DFT results

HSE06 hybrid DFT gives Li3Sc3ZrSe8 (R-3m) a theoretical band gap of 1.7 eV. HSE06 hybrid DFT predicts that PuMnKCl6 (P-31c, #163) has a theoretical band gap of 3.6 eV.